Calculated properties

Formula; Space group; Functional; Result
Ga1 Pt4 Sb1; P4/mmm; r²SCAN; "unscreened plasma energy of the conduction electrons 7.01 eV; lowest of the three principal unscreened plasma energies 6.29 eV; ħω of the lowest plasmon 17.02 eV; −Re(ε)/Im(ε) at a wavelength of 633 nm 0.33; solar absorptance αs (opaque) 34 %; luminous transmittance of a 10 nm thick film 26 %"
Au1 Ge3 La2; Fmmm; r²SCAN; "unscreened plasma energy of the conduction electrons 2.79 eV; lowest of the three principal unscreened plasma energies 2.31 eV; ħω of the lowest plasmon 13.34 eV; solar absorptance αs (opaque) 48 %; luminous transmittance of a 10 nm thick film 29 %; hyperbolic window width 0.00 eV"
Ta4VW5; P4/mmm; r²SCAN; "unscreened plasma energy of the conduction electrons 7.43 eV; lowest of the three principal unscreened plasma energies 6.87 eV; −Re(ε)/Im(ε) at a wavelength of 633 nm 0.14; solar absorptance αs (opaque) 35 %; luminous transmittance of a 10 nm thick film 24 %; hyperbolic window width 0.00 eV"
Y2NiCu2; C2/m; r²SCAN; "unscreened plasma energy of the conduction electrons 3.37 eV; lowest of the three principal unscreened plasma energies 2.92 eV; ħω of the lowest plasmon 12.75 eV; −Re(ε)/Im(ε) at a wavelength of 633 nm 0.40; solar absorptance αs (opaque) 37 %; luminous transmittance of a 10 nm thick film 28 %"
Pd1 Rh1; R-3m; r²SCAN; "unscreened plasma energy of the conduction electrons 6.80 eV; lowest of the three principal unscreened plasma energies 6.16 eV; ħω of the lowest plasmon 8.37 eV; −Re(ε)/Im(ε) at a wavelength of 633 nm 1.1; solar absorptance αs (opaque) 18 %; luminous transmittance of a 10 nm thick film 14 %"
TiSb; P213; r²SCAN; "unscreened plasma energy of the conduction electrons 3.42 eV; ħω of the lowest plasmon 17.65 eV; solar absorptance αs (opaque) 49 %; luminous transmittance of a 10 nm thick film 27 %; mean imaginary dielectric constant ε₂ due to interband transitions at wavelengths of 800 to 2500 nm 25"
Ag1 F12 Rb4 Zn3; Im-3m; r²SCAN; "unscreened plasma energy of the conduction electrons 1.08 eV; ħω of the lowest plasmon 0.72 eV; energy width of the transparent range above the plasmon 0.53 eV; solar absorptance αs (opaque) 92 %; luminous transmittance of a 10 nm thick film 94 %; mean imaginary dielectric constant ε₂ due to interband transitions at wavelengths of 800 to 2500 nm 0.39"
Rh1 Ru3 Ti4; Pmmm; r²SCAN; "unscreened plasma energy of the conduction electrons 4.15 eV; lowest of the three principal unscreened plasma energies 3.49 eV; ħω of the lowest plasmon 10.85 eV; solar absorptance αs (opaque) 43 %; luminous transmittance of a 10 nm thick film 14 %; hyperbolic window width 0.00 eV"
Hf2 Mg1 Pd3; P4/mmm; r²SCAN; "unscreened plasma energy of the conduction electrons 5.27 eV; lowest of the three principal unscreened plasma energies 4.30 eV; ħω of the lowest plasmon 12.17 eV; −Re(ε)/Im(ε) at a wavelength of 633 nm 0.87; solar absorptance αs (opaque) 37 %; luminous transmittance of a 10 nm thick film 50 %"
Ag1 Au1 Pt1; P3m1; r²SCAN; "unscreened plasma energy of the conduction electrons 6.98 eV; lowest of the three principal unscreened plasma energies 5.73 eV; ħω of the lowest plasmon 22.20 eV; −Re(ε)/Im(ε) at a wavelength of 633 nm 0.68; solar absorptance αs (opaque) 29 %; luminous transmittance of a 10 nm thick film 29 %"
SrGe3; I4/mmm; r²SCAN; "unscreened plasma energy of the conduction electrons 4.86 eV; lowest of the three principal unscreened plasma energies 2.54 eV; ħω of the lowest plasmon 14.29 eV; −Re(ε)/Im(ε) at a wavelength of 633 nm 0.38; solar absorptance αs (opaque) 34 %"
K3Cu2PdBr9; P-3m1; r2SCAN+U+rVV10; "unscreened plasma energy of the conduction electrons 1.81 eV; ħω of the lowest plasmon 2.54 eV; energy width of the transparent range above the plasmon 0.00 eV; −Re(ε)/Im(ε) at a wavelength of 633 nm 0.63; solar absorptance αs (opaque) 61 %; luminous transmittance of a 10 nm thick film 78 %"